BaDyFe₄O₇ (P1, #1); r²SCAN+U and HSE06; max. longitudinal piezo coefficient e: 1.58 C m⁻²; largest longitudinal piezoelectric charge coefficient: 16.7 pC/N; largest shear component of the piezoelectric strain tensor: 35.5 pC/N; magnitude of the hydrostatic piezoelectric coefficient dh: 3.8 pC/N; highest longitudinal piezoelectric coefficient g: 81.7 mV m/N; maximum thickness-mode electromechanical coupling coefficient k_t²: 7.2 %